Simulation summary

* La$_5$O$_2$NS$_4$ in C2/m: r²SCAN 44 component of the elastic stiffness tensor in Voigt notation 41.8 GPa, 55 component of the elastic stiffness tensor in Voigt notation 41.0 GPa, 66 component of the elastic stiffness tensor in Voigt notation 42.8 GPa, 15 component of the elastic stiffness tensor in Voigt notation -13.0 GPa, 25 component of the elastic stiffness tensor in Voigt notation 1.1 GPa, 35 component of the elastic stiffness tensor in Voigt notation -3.1 GPa
* Pd$_3$Au$_2$Bi in P$\bar{3}$m1: r²SCAN 11 component of the elastic stiffness tensor in Voigt notation 193 GPa, 12 component of the elastic stiffness tensor in Voigt notation 123 GPa, 13 component of the elastic stiffness tensor in Voigt notation 104 GPa, 33 component of the elastic stiffness tensor in Voigt notation 222 GPa, 44 component of the elastic stiffness tensor in Voigt notation 14.7 GPa, 14 component of the elastic stiffness tensor in Voigt notation 22.8 GPa